First-principles data

Pb5Sn3S4Se4 in Pmm2, Al substituting for Sn (site 3 of 3), 1 in 6 / DFT-PBEsol / substitutional energy: 0.15 eV